{"formula": "B2 C2 Sc1", "sg": "Pbam", "xc": "DFT (r2SCAN)", "mean atomic volume V_at (T = 300 K) [A^3/atom]": 9.34, "density ρ at T = 300 K [g/cm3]": 3.22, "static bulk modulus B_0 [GPa]": 174, "bulk modulus of elasticity at 0 K [GPa]": 169, "measured": "density 3.35 g/cm³ (from unit cell)"}